First-principles data

* β-Si3N4 (P63/m), interstitial Mn: DFT-r2SCAN E<sub>bind</sub> (single Mn interstitial) -4.92 eV, excess volume of the cell with one added Mn atom over the pristine cell 2.6 Å3, M<sub>tot</sub>(host cell + one Mn atom) − M<sub>tot</sub>(host cell) 3 μB